Task: estimate the HSE result for monoclinic K₅H₃S₅O₁₄ [C2/m].
Answer: calculated bandgap energy 5.21 eV

Task: estimate the HSE result for trigonal Sn₄MgAs₅ [P3m1].
Answer: calculated bandgap energy 0.00 eV

Task: estimate the r2SCAN+rVV10 result for rhombohedral PtLu₂Te₂ [R3̄m].
Answer: calculated bandgap energy 0.00 eV

Task: estimate the LAK result for monoclinic Cr₂GaNaO₈ [C2/m] (+3.6% biaxial strain in the (100) plane).
Answer: calculated bandgap energy 2.57 eV

Q: What does HSE give for monoclinic Mo₃Nd₂O₁₂ [C2/c] (remark: 4f levels left out)?
A: The calculated bandgap energy is 5.13 eV.

Task: estimate the sX-LDA result for BaMgAg [P4/nmm].
Answer: calculated bandgap energy 0.00 eV

Q: What does HSE give for rhombohedral RhInF₆ [R3̄]?
A: The calculated bandgap energy is 3.84 eV.

Task: estimate the HSE result for monoclinic Pb₂MgB₂O₆ [C2/m].
Answer: calculated bandgap energy 3.72 eV

Q: What does GW (G0W0@r2SCAN) give for Tl4SeI2 [Cmce] (start: r²SCAN)?
A: The calculated bandgap energy is 1.63 eV.

Q: What does r²SCAN give for KBeVSe3 [Cmcm]?
A: The calculated bandgap energy is 0.32 eV.

In the lab, Al2BeO4 (Pnma) shows a band gap of 9.0 eV (approximate value).
Q: What does HSE give for olivine-type Al₂BeO₄?
A: The calculated bandgap energy is 8.34 eV.

Task: estimate the HSE result for orthorhombic LiBr·H₂O [Cmcm].
Answer: calculated bandgap energy 5.73 eV

Task: estimate the HSE result for orthorhombic VGaO₃ [Pnma].
Answer: calculated bandgap energy 2.61 eV

Q: What does HSE give for monoclinic ULiI₄Br₂ [C2/m]?
A: The calculated bandgap energy is 1.92 eV.

Task: estimate the HSE result for tetragonal WO₂ [I4/m].
Answer: calculated bandgap energy 1.42 eV

Q: What does PBEsol+D3(BJ) give for Mg3CdSe4 [R-3m] (on the lattice of Mg3ZnSe4)?
A: The calculated bandgap energy is 1.14 eV.

Q: What does HSE give for tetragonal AlAgMg₂Se₄(100) [I4̄2m] (11.9 Å film)?
A: The calculated bandgap energy is 2.05 eV.

Task: estimate the HSE result for monoclinic V₆SrO₁₁ [P2₁/m].
Answer: calculated bandgap energy 1.43 eV

Task: estimate the r2SCAN+D3(BJ) result for triclinic C₁₀H₁₈Br₂N₄S₂Sn [P1̄] (at 1.5 GPa).
Answer: calculated bandgap energy 3.76 eV

Task: estimate the HSE result for Ga2Al3P5 [R3m].
Answer: calculated bandgap energy 2.21 eV

Task: estimate the HSE result for hexagonal SnCuTm [P6₃/mmc] (remark: 4f levels left out).
Answer: calculated bandgap energy 0.00 eV

Task: estimate the HSE result for tetragonal Ga₂MoVHf₂ [P4̄m2].
Answer: calculated bandgap energy 0.00 eV

Q: What does r2SCAN+D3(BJ) give for orthorhombic Li₃PSe₄ [Pmn2₁] (-2.4% biaxial strain in the (010) plane, other dimensions held)?
A: The calculated bandgap energy is 2.28 eV.

Task: estimate the rSCAN result for Sn2Ge5Si [P3m1].
Answer: calculated bandgap energy 0.00 eV

Measurements on PbS (phase not stated) find a band gap of 0.4 eV (195 K).
Task: estimate the HSE result for triclinic PbS [P1̄].
Answer: calculated bandgap energy 1.66 eV

Task: estimate the HSE result for tetragonal Ca₄Se₃S [P4/mmm].
Answer: calculated bandgap energy 3.02 eV

Q: What does HSE give for half-Heusler SnCuMg?
A: The calculated bandgap energy is 0.00 eV.

Q: What does r²SCAN give for monoclinic TaRuNa₂O₆ [P2₁/c]?
A: The calculated bandgap energy is 0.41 eV.

Task: estimate the HSE12s result for tetragonal IrMoSr [P4/nmm].
Answer: calculated bandgap energy 0.00 eV

Task: estimate the HSE12 result for trigonal V₂TiBaO₈ [P3̄m1].
Answer: calculated bandgap energy 4.19 eV

Task: estimate the GW (G0W0@r2SCAN) result for Bi3GaO6 [Cmc21].
Answer: calculated bandgap energy 3.91 eV

Measurements on Ar (solid, Fm-3m) find a band gap of 14.17 eV (Wannier exciton series limit, exciton absorption spectra).
Task: estimate the HISS result for hcp Ar.
Answer: calculated bandgap energy 11.08 eV